DFT results

CuMg4Ni2O8 [P-1] | r2SCAN | E_form -2.03 eV per atom
AsPdSb [P2_13] | r2SCAN | E_form -0.33 eV per atom
AlLiTe2 [I-42d] | r2SCAN (remark: doubtful: it includes the strain energy of another functional's geometry) | E_form -0.85 eV per atom
AgNbMoO6 [Pnma] | r2SCAN+rVV10 | E_form -2.08 eV per atom
CoO2 [Pnnm] | r2SCAN | E_form -1.12 eV per atom
B4Co2MgNi2 [P-4m2] | PBE | E_form -0.26 eV per atom
FNa [Cmmm] | r2SCAN | E_form -2.92 eV per atom [experiment: FNa (Fm-3m): formation enthalpy -571 kJ/mol (298 K)]
GeAs4Se [P3m1] | r2SCAN+rVV10 | E_form -0.07 eV per atom
N4Nb2TiZr [I-4m2] | PBE (remark: doubtful: it includes the strain energy of another functional's geometry) | E_form -1.30 eV per atom
In2NaSr [Fm-3m] | PBE | E_form -0.25 eV per atom
KNaTe [P4/nmm] | PBEsol | E_form -0.98 eV per atom
Li3AlMo2O6 [R3m] | r2SCAN+U | E_form -2.29 eV per atom